First-principles data

According to DFT (r2SCAN), Y₃Ni₂Ge₃Si in Cm, monoclinic has a density of 6.28 g/cm³, an energy above competing phases of 41 meV/atom, a cohesive energy of 5.05 eV/atom and a states at Fermi level of 0.44 per eV per atom. At the PBE+D3 level, BiSbTe₂ in P3m1, trigonal shows a calculated gap between filled and empty levels of 0.091 eV. At the vdW-DF-cx level, delafossite copper indium oxide (remark: doubtful: the gap is so narrow that the bands may be inverted) shows a hole mass (harmonic mean over directions) of 3.661 m_e. At the r2SCAN+rVV10 level, RbAuCl₂ in I4̄2m, tetragonal shows a volume of 28.9 Å³/atom.